chalcopyrite MgSiP2 (space group I-42d)
functional: HSE06 with spin-orbit coupling, on the junction's k-mesh
calculated band gap of the junction's crystal, with spin-orbit coupling: 1.96 eV